Calculations on Ba2N2Cl (C2/c) with r2SCAN+rVV10 yield a theoretical E_gap of 0.00 eV.
With LAK, we obtain for B2 YIr a theoretical E_gap of 0.00 eV.
Calculations on Rb2HgO2 (I4/mmm) with DFT (r2SCAN) yield a theoretical E_gap of 2.58 eV.
Calculations on InAlPAs (Pmm2) (-1% (001) biaxial strain) with DFT (PBEsol) yield a theoretical E_gap of 0.99 eV.
Calculations on Tl2HgSnTe4 (I-42m) with r2SCAN+rVV10 yield a theoretical E_gap of 0.24 eV.
Calculations on Ac4Te5S (P21/m) with hybrid DFT (HSE06) yield a theoretical E_gap of 0.87 eV.
With HSE06@PBE, we obtain for hexagonal La2O3 (P-3m1) (at 8 GPa) a theoretical E_gap of 5.63 eV. In the lab, La2O3 (P-3m1) at ambient pressure shows a band gap of 5.7 eV.
Calculations on BGaP2 (P-4m2) with HSE06@PBE yield a theoretical E_gap of 1.09 eV.
Calculations on ScNiGa (Pnma) with DFT (PBE) yield a theoretical E_gap of 0.00 eV.
With DFT (r2SCAN), we obtain for AuCuSn (I4/mmm) a theoretical E_gap of 0.00 eV.
Calculations on SiNH (Iba2) with evGW0 yield a theoretical E_gap of 7.93 eV.
Calculations on Ra(PF6)2 (P-1) with r2SCAN+rVV10 yield a theoretical E_gap of 8.47 eV.
Calculations on the (110) surface of SrCaTe2 (P4/mmm) (12.9 Å film) with PBEsol+D3(BJ) yield a theoretical E_gap of 1.82 eV.
Calculations on PbSi3 (C2/m) (with the lattice vectors of SnSi3) with DFT (PBE) yield a theoretical E_gap of 0.00 eV.
Calculations on potassium triselenide (Cmc21) with hybrid DFT (HSE06) yield a theoretical E_gap of 1.50 eV.
With hybrid DFT (HSE06), we obtain for AgCuF5 (P-1) a theoretical E_gap of 1.87 eV.